DFT results

wolframite-type InNbO₄
functional: r²SCAN
mean coefficient of linear thermal expansion at 100 K: 1.3 ×10⁻⁶ K⁻¹
mean coefficient of linear thermal expansion at 200 K: 3.2 ×10⁻⁶ K⁻¹
mean coefficient of linear thermal expansion at 300 K: 4.4 ×10⁻⁶ K⁻¹
mean coefficient of linear thermal expansion at 400 K: 5.1 ×10⁻⁶ K⁻¹
mean coefficient of linear thermal expansion at 500 K: 5.4 ×10⁻⁶ K⁻¹
mean coefficient of linear thermal expansion at 700 K: 5.8 ×10⁻⁶ K⁻¹

amorphous B41N33Si26 at 2.027 g/cm³
functional: r2SCAN+rVV10
remark: a learned potential made the glass
modulus of elasticity in tension: 121 GPa
average distance between bonded atoms: 1.771 angstrom
formation energy E_f: -0.465 eV/atom
calculated pressure: -1.8 GPa

Hf3TiO8 (I-42m)
functional: HSE06
computed direct band gap: 5.33 eV
computed energy gap including spin-orbit interaction: 5.15 eV

rhombohedral MgPd₆P (R3̄)
functional: r²SCAN
occupation n_4d per Pd atom: 9.3
occupied Pd 4d band center relative to the Fermi level: -2.95 eV
occupation n_3p per P atom: 3.2
occupied P 3p band center relative to the Fermi level: -5.92 eV

rhombohedral Ba₂BiCl (R3̄m)
functional: r2SCAN+rVV10
electron mass m* in the basal (ab) plane: 0.44 m_e
conduction-band effective mass along c: 0.38 m_e

tetragonal Dy₅Au₂Bi (I4/mcm)
functional: r²SCAN
elastic stiffness constant C11: 100 GPa
elastic stiffness constant C12: 51.0 GPa
elastic stiffness constant C13: 53.5 GPa
elastic stiffness constant C33: 89.4 GPa
elastic stiffness constant C44: 39.9 GPa
elastic stiffness constant C66: 16.7 GPa

hexagonal Ca(OH)Cl (P6₃mc)
functional: r²SCAN
Cl-site Vzz: 1.74 ×10²¹ V/m²
EFG asymmetry parameter η at the Cl site: 0.00
absolute value of the nuclear quadrupole coupling constant of chlorine: 3.44 MHz
maximum chlorine nuclear quadrupole resonance (NQR) frequency: 1.72 MHz

cubic LiMg₂Tl (Fm3̄m)
functional: r2SCAN + SOC
remark: The undoped crystal's own electrons and holes change the coefficient by 10 μV/K or more up to 10²¹ per cm³ at 300 K, up to 10²¹ at 600 K and up to 10²¹ at 900 K, and the second set's often at heavier doping and lower temperature too. Those values, of which some even have their sign reversed, hang on the overlap, and on giving electrons and holes the same relaxation time. r2SCAN can close a real gap. HSE06 gives these bands no gap
intrinsic S at 300 K: -5 μV/K
intrinsic S at 600 K: -9 μV/K
intrinsic S at 900 K: -12 μV/K

cubic Rb₃HPo (Pm3̄m)
functional: r2SCAN+rVV10
average atomic basin volume of rubidium from Bader analysis: 30.3 Å^3
average atomic basin volume of hydrogen from Bader analysis: 15.9 Å^3
average atomic basin volume of polonium from Bader analysis: 71.0 Å^3

cubic Ti₆SiAs (Pm3̄)
functional: r²SCAN
remark: doubtful
dimensionless electron–phonon coupling λel-ph: 1.603
mean free path le of conduction electrons at 300 K: 0.841 nm

Bi₂O₃/Al₂O₃-doped GeO₂ glass (11.5 mol% Bi₂O₃ and 3.4 mol% Al₂O₃)
functional: r2SCAN+rVV10
remark: a learned potential made the glass
amorphous limit of thermal conductivity (Cahill–Pohl) at 300 K: 0.64 W m-1 K-1
high-temperature amorphous limit of thermal conductivity (Cahill–Pohl): 0.67 W m-1 K-1
speed of sound (longitudinal): 3.50 km s⁻¹
transverse sound velocity: 2.00 km s⁻¹

cubic ScSb(100) grown on trigonal Er₂O₂Se(011̄1)
functional: r2SCAN+rVV10
shortest distance across the interface: 1.94 angstrom
interface dipole potential: 0.49 eV